First-principles data

According to r2SCAN, Ba3MnO4 in R-3c has a volume of the unit cell (hexagonal axes) of 905.9 Å³, a number of formula units Z of 6 and a volume per atom of 18.87 Å³.

According to LDA, TaRhCo2 in P4/mmm has a cell volume V (Z = 1) of 48.82 Å³.

According to HSE06, Ti4CN3 in P2/m has a unit cell volume (Z = 1) of 75.98 Å³.

At the PET-OMAD-S+D3(BJ) (machine-learned potential) level, Mg3Cd3Se4Te2 in P3m1 shows a unit-cell volume (Z = 1) of 338.8 Å³ and a volume per atom of 28.24 Å³.

At the rVV10 level, AlBN2 in Pm shows a unit cell volume (Z = 1) of 39.39 Å³.

At the SOGGA level, Rb2KAu3Bi2 in R-3m shows a unit cell volume (hexagonal axes, Z = 3) of 755.5 Å³.

At the r2SCAN level, Ag37Bi2 in P-3 shows a cell volume (Z = 1) of 699.3 Å³.

At the r2SCAN level, Zr2W2C3 in C2/m shows a unit cell volume (14 atoms) of 183.8 Å³.

At the HSE06+D3(BJ) level, indium sulphide in C2/m shows a cell volume V of 520.2 Å³, a number of atoms in the cell of 20 and a volume per atom of 26.01 Å³.

According to HSE06, molybdenum trisulphide in Imma has a volume of the unit cell of 303.1 Å³ and a number of formula units Z of 4.

According to r²SCAN+D3, hexagonal Sc3In has a unit cell volume (Z = 2) of 181.4 Å³.

At the PBEsol level, BVS4 in I-4 shows a cell volume V (Z = 2) of 231.8 Å³ and a volume per atom of 19.31 Å³.